| crystal | space group | theory | result |
|---|---|---|---|
| rhombohedral Y$_{4}$NS$_{2}$ | R-3m | r2SCAN meta-GGA | states at the Fermi level per eV per atom of its element (Y 4d) 0.40; states at the Fermi level per eV per atom of its element (N 2p) 0.053; states at the Fermi level per eV per atom of its element (S 3p) 0.043 |
| tetragonal MgVPt$_{6}$ | P4/mmm | r2SCAN meta-GGA | states at the Fermi level per eV per atom of its element (V 3d) 1.24; states at the Fermi level per eV per atom of its element (Pt 5d) 0.80 |
| tetragonal LaNb$_{4}$O$_{6}$ | P4/mmm | r2SCAN meta-GGA | states at the Fermi level per eV per atom of its element (La 5d) 0.16; states at the Fermi level per eV per atom of its element (La 4f) 0.27; states at the Fermi level per eV per atom of its element (Nb 4d) 0.79; states at the Fermi level per eV per atom of its element (O 2p) 0.087 |
| ScPdZn2 | Cmcm | r2SCAN meta-GGA | states at the Fermi level per eV per atom of its element (Sc 3d) 1.01; states at the Fermi level per eV per atom of its element (Pd 4d) 0.14; states at the Fermi level per eV per atom of its element (Zn 3d) 0.011 |
| orthorhombic Y$_{2}$In$_{3}$Ga$_{3}$ | Pmmm | r2SCAN meta-GGA | states at the Fermi level per eV per atom of its element (Y 4d) 0.51; states at the Fermi level per eV per atom of its element (In 5s) 0.082; states at the Fermi level per eV per atom of its element (In 5p) 0.24; states at the Fermi level per eV per atom of its element (Ga 4s) 0.11; states at the Fermi level per eV per atom of its element (Ga 4p) 0.26 |
| trigonal RuIrPd | P3m1 | r2SCAN meta-GGA | states at the Fermi level per eV per atom of its element (Ru 4d) 0.86; states at the Fermi level per eV per atom of its element (Ir 5d) 0.95; states at the Fermi level per eV per atom of its element (Pd 4d) 1.11 |
| Fe6Ni5Pd | Cmmm | r2SCAN meta-GGA | states at the Fermi level per eV per atom of its element (Fe 3d) 0.63; states at the Fermi level per eV per atom of its element (Ni 3d) 0.38; states at the Fermi level per eV per atom of its element (Pd 4d) 0.19 |
| orthorhombic Nb$_{2}$MoMn | Pmma | r2SCAN meta-GGA | states at the Fermi level per eV per atom of its element (Nb 4d) 0.46; states at the Fermi level per eV per atom of its element (Mo 4d) 0.35; states at the Fermi level per eV per atom of its element (Mn 3d) 0.67 |
| orthorhombic Ni$_{3}$RhZn$_{4}$ | Pmmm | r2SCAN meta-GGA | states at the Fermi level per eV per atom of its element (Ni 3d) 0.32; states at the Fermi level per eV per atom of its element (Rh 4d) 0.24; states at the Fermi level per eV per atom of its element (Zn 3d) 0.010 |
| purple plague (AuAl$_{2}$) | Fm-3m | r2SCAN meta-GGA | states at the Fermi level per eV per atom of its element (Au 5d) 0.052; states at the Fermi level per eV per atom of its element (Al 3p) 0.33 |
| Sr3Ca2Cu | Immm | r2SCAN meta-GGA | states at the Fermi level per eV per atom of its element (Sr 4d) 0.73; states at the Fermi level per eV per atom of its element (Ca 3d) 0.69; states at the Fermi level per eV per atom of its element (Cu 3d) 0.026 |
| monoclinic CaYAu$_{6}$ | C2/m | r2SCAN meta-GGA | states at the Fermi level per eV per atom of its element (Ca 3d) 0.31; states at the Fermi level per eV per atom of its element (Y 4d) 0.64; states at the Fermi level per eV per atom of its element (Au 5d) 0.061 |
| TaRhPd | I4mm | r2SCAN meta-GGA | states at the Fermi level per eV per atom of its element (Ta 5d) 0.57; states at the Fermi level per eV per atom of its element (Rh 4d) 0.50; states at the Fermi level per eV per atom of its element (Pd 4d) 0.13 |
| cubic ZrCoRhIn | F-43m | r2SCAN meta-GGA | states at the Fermi level per eV per atom of its element (Zr 4d) 0.39; states at the Fermi level per eV per atom of its element (Co 3d) 0.22; states at the Fermi level per eV per atom of its element (Rh 4d) 0.29; states at the Fermi level per eV per atom of its element (In 5s) 0.017; states at the Fermi level per eV per atom of its element (In 5p) 0.21 |
| orthorhombic Y$_{4}$PtGa$_{3}$ | Pmm2 | r2SCAN meta-GGA | states at the Fermi level per eV per atom of its element (Y 4d) 0.95; states at the Fermi level per eV per atom of its element (Pt 5d) 0.23; states at the Fermi level per eV per atom of its element (Ga 4s) 0.017; states at the Fermi level per eV per atom of its element (Ga 4p) 0.53 |
| orthorhombic MnRh$_{5}$Pt$_{6}$ | Immm | r2SCAN meta-GGA | states at the Fermi level per eV per atom of its element (Mn 3d) 0.34; states at the Fermi level per eV per atom of its element (Rh 4d) 1.49; states at the Fermi level per eV per atom of its element (Pt 5d) 0.94 |
| NdNi5Sn | P63/mmc | r2SCAN meta-GGA | states at the Fermi level per eV per atom of its element (Nd 5d) 0.30; states at the Fermi level per eV per atom of its element (Ni 3d) 0.67; states at the Fermi level per eV per atom of its element (Sn 5s) 0.059; states at the Fermi level per eV per atom of its element (Sn 5p) 0.38 |
| triclinic Ag$_{3}$Au$_{4}$Ga$_{4}$ | P-1 | r2SCAN meta-GGA | states at the Fermi level per eV per atom of its element (Ag 4d) 0.058; states at the Fermi level per eV per atom of its element (Au 5d) 0.094; states at the Fermi level per eV per atom of its element (Ga 4s) 0.13; states at the Fermi level per eV per atom of its element (Ga 4p) 0.34 |
| orthorhombic Sc$_{2}$AuGa$_{3}$ | Pmm2 | r2SCAN meta-GGA | states at the Fermi level per eV per atom of its element (Sc 3d) 0.95; states at the Fermi level per eV per atom of its element (Au 5d) 0.099; states at the Fermi level per eV per atom of its element (Ga 4s) 0.029; states at the Fermi level per eV per atom of its element (Ga 4p) 0.24 |
| monoclinic Au$_{8}$In$_{3}$Sn | Cm | r2SCAN meta-GGA | states at the Fermi level per eV per atom of its element (Au 5d) 0.093; states at the Fermi level per eV per atom of its element (In 5s) 0.12; states at the Fermi level per eV per atom of its element (In 5p) 0.43; states at the Fermi level per eV per atom of its element (Sn 5s) 0.099; states at the Fermi level per eV per atom of its element (Sn 5p) 0.54 |
| hexagonal YbPdPb | P-62m | r2SCAN meta-GGA | states at the Fermi level per eV per atom of its element (Yb 5d) 0.44; states at the Fermi level per eV per atom of its element (Yb 4f) 1.66; states at the Fermi level per eV per atom of its element (Pd 4d) 0.17; states at the Fermi level per eV per atom of its element (Pb 6s) 0.027; states at the Fermi level per eV per atom of its element (Pb 6p) 0.60 |
| PrPdSb | P63/mmc | r2SCAN meta-GGA | states at the Fermi level per eV per atom of its element (Pr 5d) 0.72; states at the Fermi level per eV per atom of its element (Pd 4d) 0.095; states at the Fermi level per eV per atom of its element (Sb 5s) 0.005; states at the Fermi level per eV per atom of its element (Sb 5p) 0.073 |
| orthorhombic Ta$_{4}$Mn$_{3}$Ru | Pmmm | r2SCAN meta-GGA | states at the Fermi level per eV per atom of its element (Ta 5d) 0.23; states at the Fermi level per eV per atom of its element (Mn 3d) 0.23; states at the Fermi level per eV per atom of its element (Ru 4d) 0.20 |
| monoclinic Zr$_{2}$SbSe$_{6}$ | C2/m | r²SCAN+rVV10 | states at the Fermi level per eV per atom of its element (Zr 4d) 0.24; states at the Fermi level per eV per atom of its element (Sb 5s) 0.38; states at the Fermi level per eV per atom of its element (Sb 5p) 0.019; states at the Fermi level per eV per atom of its element (Se 4p) 0.22 |